Computed values

Hf2SiGeO8 (space group #51) | r2SCAN meta-GGA | cell volume 251.7 Å³ | number of atoms in the cell 24
K6MgTe4 (space group #186) | r²SCAN+rVV10 | unit cell volume (22 atoms) 865.7 Å³
Ti2Cu (space group #139) | DFT (PBE) | unit cell volume 92.82 Å³ | number of formula units Z 2 | volume per atom 15.47 Å³
Zr5Pb3 (space group P63/mcm) | revTPSS | cell volume V 370.1 Å³ | number of formula units Z 2
ScBi3Sb2Te9 (space group P3m1) | DFT-LDA | conventional cell volume 471.1 Å³ | number of atoms in the cell 15 | volume per atom 31.41 Å³
Pb2Nb2O3(SeO3)4 (space group #15) | DFT (PBEsol) | cell volume V 1433 Å³ | number of atoms in the cell 92
alpha-lead(IV) oxide | r2SCAN meta-GGA | conventional cell volume 164.5 Å³ | number of atoms in the cell 12
W3MoSe6Te2 (space group #156) | DFT-LDA | volume of the unit cell (12 atoms) 247.6 Å³
t-tellurium | r2SCAN meta-GGA | unit cell volume 108.3 Å³ | number of atoms in the cell 3 | volume per atom 36.11 Å³
aluminium selenide (space group #164) | DFT-LDA | unit cell volume (5 atoms) 105.3 Å³
GeSiAsP (space group #160) | r²SCAN+rVV10 | unit cell volume (hexagonal axes, 12 atoms) 268.1 Å³
HfSSe (space group #11) | PBE+D3(BJ) | unit cell volume 138.2 Å³ | number of atoms in the cell 6
NbVO5 (space group P4/n) | r2SCAN meta-GGA | unit cell volume (14 atoms) 184.4 Å³
Y8SiP3Se4 (space group #166) | r2SCAN meta-GGA | unit-cell volume (hexagonal axes) 1142 Å³ | number of atoms in the cell 48
Au3Ag2 (space group #71) | SevenNet-0 (machine-learned potential) | conventional cell volume (Z = 2) 180.8 Å³ | volume per atom 18.08 Å³
Rb4H2O2BrCl (space group #6) | HSE06 hybrid DFT | volume of the unit cell (10 atoms) 261.1 Å³